Simulation summary

Zn<sub>5</sub>Ca (space group P6/mmm), (10-11) slab, terminated by a half layer of Zn, with Zn and CaZn<sub>2</sub> beneath by r²SCAN → outward displacement of the outermost Zn atoms relative to the slab centre -0.16 Å
Ga<sub>2</sub>InP<sub>3</sub> (space group P2), neutral Ga on the P site (Ga<sub>P</sub>) (next to 2 Ga and 2 In), 24-atom simulation cell by HSE → calculated maximum gap around the Fermi energy 0.594 eV, calculated electronic gap between occupied and empty levels 0.000 eV
Tc<sub>2</sub>CaSr<sub>3</sub>N<sub>6</sub> (space group P-3m1) by r²SCAN → ΔE<sub>f</sub> -0.83 eV per atom
Y8CuTe4Se3 (space group R-3m), neutral Te vacancy (site 2 of 2), 32-atom cell, from the pure elements by GGA-PBEsol → defect formation enthalpy ΔH<sub>f</sub> 3.45 eV
Mo<sub>4</sub>VTi<sub>3</sub> (space group Immm) by r²SCAN → ħω_p (intraband, unscreened) 5.89 eV, lowest bare plasma energy over all polarisations 5.45 eV, energy of the lowest-lying plasmon 10.87 eV, −Re(ε)/Im(ε) at a wavelength of 633 nm 0.18, solar absorptance at zero transmittance 33 %, daylight transmittance of a 10 nm film 17 %
In<sub>2</sub>Y<sub>2</sub>SeS<sub>3</sub> (space group P3m1) by HSE → calculated energy band gap 1.36 eV
corundum-type indium sulphide by HSE06 + SOC → intrinsic Seebeck coefficient at 900 K with DOS scattering -706 μV/K
orthorhombic phosphorus (010) deposited on chalcopyrite CaGeN<sub>2</sub> (001) by r2SCAN+rVV10 with HSE06 band edges → band offset VBM(P) − VBM(CaGeN<sub>2</sub>) 1.66 eV, band offset CBM(P) − CBM(CaGeN<sub>2</sub>) -1.96 eV
Cu<sub>3</sub>Sr<sub>2</sub>O<sub>5</sub> (space group Immm) by r²SCAN (remark: has imaginary modes) → lowest phonon frequency ω<sub>min</sub> (imaginary shown as negative) -135 cm^-1, largest phonon frequency in the Brillouin zone 575 cm^-1, highest LO phonon frequency at Γ 575 cm^-1
Cr<sub>3</sub>WP<sub>6</sub>O<sub>24</sub> (space group P1) by r2SCAN+U and HSE06 (remark: signs depend on the cell's orientation) → e<sub>31</sub> component of the piezoelectric stress tensor -0.36 C/m2, e<sub>32</sub> component of the piezoelectric stress tensor 0.11 C/m2, e<sub>33</sub> component of the piezoelectric stress tensor 0.05 C/m2, e<sub>34</sub> component of the piezoelectric stress tensor 0.16 C/m2, e<sub>35</sub> component of the piezoelectric stress tensor 0.19 C/m2, e<sub>36</sub> component of the piezoelectric stress tensor -0.02 C/m2
Ra(OH)Cl·2H2O (space group P4/nmm) by r2SCAN+rVV10 → conduction-band effective mass 0.39 m0
CrZnN<sub>2</sub> (space group Pna2<sub>1</sub>), absolute temperature 300 K by r²SCAN → a-axis phonon thermal conductivity κ<sub>ph</sub> 32 W/(m K), lattice thermal conductivity along [010] 32 W/(m K), κ<sub>lat</sub> (c axis) 31 W/(m K)
Cu2ZnCdGa2S6 (space group P1), -1.2% biaxial strain in the (001) plane by evGW0@PBEsol → calculated smallest valence-to-conduction band gap at the same k-point 1.348 eV
MoY<sub>2</sub>O<sub>6</sub> (space group I4<sub>1</sub>/acd), neutral O vacancy (V<sub>O</sub>), 32g (0.17, 0.07, 0.84), oxygen-rich growth by r²SCAN → defect formation enthalpy ΔH<sub>f</sub> 4.32 eV
CsBrF<sub>2</sub> (space group Pnnm), +1% biaxial strain parallel to (010) by TASK → calculated energy band gap 4.51 eV
hexagonal SrAgP (10-10) deposited on cubic ScNiSb (100) by r2SCAN+rVV10 with HSE06 band edges → band offset VBM(SrAgP) − VBM(ScNiSb) -0.122 eV, band offset CBM(SrAgP) − CBM(ScNiSb) 0.461 eV
Mo<sub>3</sub>W<sub>4</sub>C<sub>7</sub> (space group P-6m2) by PET-MAD-S 1.6 (machine-learned potential) → ΔE<sub>f</sub> -0.21 eV per atom
Ni<sub>3</sub>RuY<sub>4</sub> (space group I4/mmm), I4/mmm ordered phase, 42% dissimilar pairs by OFR2 (remark: doubtful: it includes the strain energy of another functional's geometry) → ΔE<sub>f</sub> -0.34 eV per atom
AgIr<sub>2</sub>Mg<sub>3</sub>Y<sub>3</sub> (space group P-62m) by r²SCAN → closest Mg–Ag contact distance 2.75 Å, closest Mg–Ir contact distance 2.81 Å, closest Y–Ir contact distance 3.00 Å
Sc<sub>3</sub>Te<sub>2</sub> (space group Pnma) by r²SCAN → second-order elastic constant C<sub>11</sub> 136 GPa, second-order elastic constant C<sub>12</sub> 48.2 GPa, second-order elastic constant C<sub>13</sub> 45.3 GPa, second-order elastic constant C<sub>22</sub> 125 GPa, second-order elastic constant C<sub>23</sub> 50.8 GPa, second-order elastic constant C<sub>33</sub> 123 GPa
AlFeOsTi (space group F-43m), +2.4% biaxial strain parallel to (001) by HSE → near-Fermi-level density of states (DOS, window half-width ≈ 0.2 eV) 0.314 states/eV per atom, spin polarization near the Fermi level 25.74 %, largest local spin magnetic moment μ<sub>spin</sub> 3.133 μ_B
Ga<sub>5</sub>CuRh<sub>6</sub> (space group Cmmm) by r²SCAN → V/N 13.3 Å³/atom
FeAs<sub>2</sub>O (space group Pmc2<sub>1</sub>) by r2SCAN+rVV10 → conduction-band effective mass 0.49 m0
rock-salt strontium monoxide by PBE0 → calculated energy band gap 5.53 eV [experimental value: band gap = 5.77 eV]
Bi<sub>2</sub>RhBa (space group Cmcm) by r2SCAN+rVV10 → calculated energy band gap 0.00 eV
rock-salt cadmium(II) sulfide (space group Fm-3m) by r²SCAN → per-axis rms displacement of Cd atoms from equilibrium at 0 K 0.043 Å, per-axis rms displacement of S atoms from equilibrium at 0 K 0.057 Å
GaPt<sub>4</sub>Ba (space group F-43m) by r2SCAN+SOC → V/N 19.3 Å³/atom
I-Cu2WS4, Nd atom occupying a Cu lattice site by HSE (remark: further charges may be stable; 4f levels left out) → double donor level (2+/+) above E<sub>v</sub> 1.03 eV, double donor level (2+/+) below E<sub>c</sub> 1.30 eV, donor level (+/0) above E<sub>v</sub> 1.93 eV, donor level (+/0) below E<sub>c</sub> 0.40 eV
B<sub>8</sub>O (space group Cm) by r²SCAN → second-order elastic constant C<sub>44</sub> 171 GPa, second-order elastic constant C<sub>55</sub> 194 GPa, second-order elastic constant C<sub>66</sub> 210 GPa, second-order elastic constant C<sub>15</sub> 24.7 GPa, second-order elastic constant C<sub>25</sub> -38.9 GPa, second-order elastic constant C<sub>35</sub> -3.2 GPa
BeZnSi2As4 (space group I-4) by r²SCAN → ion-clamped dielectric constant 10.3, ionic dielectric constant 1.28, refraction index 3.21, optical anisotropy Δn 0.037, sub-gap reflectivity R 0.275, electronic polarizability 29.1 Å³ per formula unit
MnNb<sub>3</sub>Ta<sub>2</sub> (space group R-3m) by MACE-MPA-0 (machine-learned potential) → bulk modulus K 184 GPa
AlCaLiN<sub>2</sub> (space group P2/m) by r2SCAN+U ΔSCF, scaled to measurement → predicted lowest Ce³⁺ 4f → 5d excitation energy 1.06 eV